1. rock-salt nickel monoxide: HSE06 maximum local moment m$_{max}$ 1.68 μB, μ$_{0M}$ 0.00 T, min(E$_{non}$-FM) − E$_{FM}$ -107 meV per magnetic atom [measured: ordered moment = 1.77 μB (for Ni)]
2. Co$_{7}$Ni (No. 225): r2SCAN maximum local moment m$_{max}$ 1.99 μB, μ$_{0M}$ 1.86 T, Fermi-level spin polarization magnitude 68 %, min(E$_{non}$-FM) − E$_{FM}$ 117 meV per magnetic atom
3. Co$_{4}$In$_{2}$Pd$_{2}$Sc$_{3}$Sn (No. 71): BEEF-vdW (remark: the magnetic order is undecided) maximum local moment m$_{max}$ 0.99 μB, μ$_{0M}$ 0.18 T, Fermi-level spin polarization magnitude 50 %, min(E$_{non}$-FM) − E$_{FM}$ 3 meV per magnetic atom
4. CuMo$_{7}$O$_{48}$Ta$_{16}$ (No. 1): r2SCAN+U (remark: the magnetic order is undecided) maximum local moment m$_{max}$ 1.80 μB, μ$_{0M}$ 0.04 T, min(E$_{non}$-FM) − E$_{FM}$ -7 meV per magnetic atom
5. Te$_{2}$Y$_{7}$ (No. 62): r2SCAN+rVV10 (remark: the magnetic order is undecided) maximum local moment m$_{max}$ 0.31 μB, μ$_{0M}$ 0.03 T, Fermi-level spin polarization magnitude 3 %
6. LiCa6Ni3O12 (R32): r2SCAN (remark: the magnetic order is undecided) maximum local moment m$_{max}$ 1.89 μB, μ$_{0M}$ 0.14 T, min(E$_{non}$-FM) − E$_{FM}$ -3 meV per magnetic atom
7. AlMo(BO3)2 (R-3): r2SCAN+U maximum local moment m$_{max}$ 1.86 μB, μ$_{0M}$ 0.00 T, min(E$_{non}$-FM) − E$_{FM}$ -7 meV per magnetic atom
8. MoO$_{4}$Sn (No. 65): r2SCAN maximum local moment m$_{max}$ 1.03 μB, μ$_{0M}$ 0.00 T, min(E$_{non}$-FM) − E$_{FM}$ -30.4 meV per magnetic atom